{"formula": "AuAgCl6", "sg": "R-3", "xc": "PET-MAD-S 1.6 (machine-learned potential)", "V/N [Å³/atom]": 24.3}
{"formula": "ordered Sn0.6Ge0.4Te2", "sg": "P-3m1", "xc": "rVV10", "lowest zone-centre optic mode frequency (negative when imaginary) [cm-1]": -30.46}
{"formula": "actinium(III) iodide (AcI3)", "sg": "P63/m", "xc": "r2SCAN+rVV10", "V/N [Å³/atom]": 41.8}
{"formula": "zinc-blende gallium monophosphide", "case": "Vac_{P}–Cd_{Ga} complex", "xc": "HSE06 hybrid DFT", "remark": "v_P can rearrange into a lower defect", "association energy (isolated defects minus complex) for E_F at the VBM [eV]": 1.57, "association energy (isolated defects minus complex) for E_F at midgap [eV]": 1.32, "association energy (isolated defects minus complex) for neutral defects [eV]": 2.62}
{"formula": "rhombohedral Y2C(0001)/cubic TiC(100) interface, fit 2", "xc": "r2SCAN+rVV10", "interfacial work of separation [J/m^2]": 2.63, "minimum atom–atom distance between film and substrate [Å]": 2.54, "ΔΦ (Y2C relative to TiC) [eV]": -0.505}
{"formula": "NaSnS2", "sg": "R-3m", "xc": "r2SCAN meta-GGA", "modulus of elasticity in shear [GPa]": 26.2, "elastic modulus [GPa]": 66.1, "Poisson coefficient": 0.26, "crystallographic density D_x [g/cm^3]": 3.89, "modulus of hydrostatic compression [GPa]": 46.3, "A_U": 0.49}
{"formula": "ordered BeSn0.5Ge0.5P2", "sg": "I-4", "case": "hole trapped by its own lattice distortion", "xc": "r2SCAN meta-GGA", "remark": "no self-trapped carrier was found", "energy gain upon self-trapping [eV]": 0.00}
{"formula": "Hf2ZrZn3", "sg": "P4/mmm", "xc": "r2SCAN meta-GGA", "DOS at the Fermi level [per eV per atom]": 0.19}
{"formula": "Sc3Si5/GaN(0001) stack", "xc": "r2SCAN meta-GGA", "specific interface energy γ_i [J/m^2]": -0.37}
{"formula": "Sr2TaN3", "sg": "C2/c", "xc": "r2SCAN meta-GGA", "calculated bandgap [eV]": 2.90}
{"formula": "LaCeBe26", "sg": "F432", "xc": "r2SCAN meta-GGA", "V/N [Å³/atom]": 9.9}
{"formula": "Ni3Au2AgBi2", "sg": "Amm2", "xc": "r2SCAN meta-GGA", "electronic DOS in a window of about ±0.2 eV centered on the Fermi energy [states/eV per atom]": 0.536}